Calculated properties

Q: What does DD-r²SCANH give for Ac2HfN2S2 (I4/mmm) (+1.5% uniaxial deformation along [001])?
A: The calculated band gap is 2.1 eV.